DFT results

Within PBEsol+DMFT, NiPtSi (P4/nmm, #129) is found to have a largest lasting moment of a d shell in the paramagnet of 0.000 μB, a largest instantaneous moment of a d shell of 0.949 μB and a mass enhancement of the quasiparticles of 1.083. Co4InGe3 (R3) was studied in r2SCAN meta-GGA, where its density equals 8.96 g/cm³, its energy above competing phases equals 139 meV/atom, its cohesive energy equals 4.06 eV/atom and its states at Fermi level equals 0.22 per eV per atom. I2NdNpO2 (P4mm, #99) was studied in r2SCAN+rVV10, where its hole mass (in the ab plane) equals 16 m_e. Br6Fr2RbSc (Fm-3m, #225) was studied in r2SCAN+rVV10, where its calculated least direct gap equals 3.77 eV, its calculated band gap with spin-orbit coupling equals 3.66 eV and its calculated least direct gap with spin-orbit coupling equals 3.71 eV. The point defect V(P) in AsCd2P3Si2 (C2, #5) (4c position, (x, y, z) = (0.25, 0.24, 0.3)) was studied in r2SCAN with HSE06 band edges (remark: further charges may be stable), where its unpaired electrons (charge +3) equals 0.00, its unpaired electrons (charge +1) equals 0.00, its unpaired electrons (charge 0) equals 1 and its unpaired electrons (charge -1) equals 0.00. Within r2SCAN meta-GGA, Pt8Zn2Al (C2/m) is found to have a formation energy of -0.46 eV per atom. Within r2SCAN+U, BaCoNpO5 (C2/c) is found to have an electron mass (at 2° from c) of 1.1 m_e, an electron mass (along b) of 5.0 m_e and an electron mass (at 2° from the normal to the bc plane) of 8.0 m_e. Within r2SCAN meta-GGA, AgBiMo2O8 (I-4, #82) is found to have a percent change of axes for 1 percent of volume (a) of 0.28 and a percent change of axes for 1 percent of volume (c) of 0.44. Within r2SCAN meta-GGA, MgPt2Ti (P4/mmm, #123) is found to have a unscreened plasma energy of free electrons of 4.49 eV, a least unscreened plasma energy over polarisations of 4.26 eV, a lowest plasmon of 10.97 eV, a plasmonic quality −ε1/ε2 at 633 nm of 0.42, a sunlight absorbed by an opaque piece of 37 % and a daylight through a 10 nm film of 26 %. a-(La2O3)0.252(Sc2O3)0.187(TiO2)0.331(ZrO2)0.23 was studied in r2SCAN+rVV10 (remark: a learned potential made the glass), where its density equals 5.09 g/cm³. Within r2SCAN+rVV10 with HSE06 band edges, TlBiS2(0001)/GaAs(111)A, fit 2 is found to have a valence offset (film less substrate) of -0.0286 eV and a conduction offset (film less substrate) of -0.938 eV. AlReV2 (P42/mmc, #131) was studied in MS1, where its formation energy equals -0.33 eV per atom.